Calculations on Cr3GaN (P-4m2, no. 115) with r²SCAN yield an energy above hull of 41 meV/atom, a cohesive energy of 3.97 eV/atom, a states at Fermi level of 0.48 per eV per atom, an unenhanced Sommerfeld coefficient of 5.70 mJ/(mol K²) and a density of 6.35 g/cm³. With r2SCAN, quasi-harmonic to first order, at constant pressure, with the electrons' part, if any, we obtain for NiOs3Sc2 (R-3m, no. 166) a heat capacity at constant pressure at 300 K by r2SCAN of 145.2 J/(mol K). With r²SCAN, we obtain for Ag2LaY3 (P4/mmm, no. 123) an energy above hull of 32 meV/atom, a cohesive energy of 3.86 eV/atom, a states at Fermi level of 1.08 per eV per atom, an unenhanced Sommerfeld coefficient of 15.24 mJ/(mol K²) and a density of 6.20 g/cm³. With PBEsol+DMFT, we obtain for Ti4AlN2S (P-6m2) an electronic heat capacity coefficient γ of 13.464 mJ/(mol K²).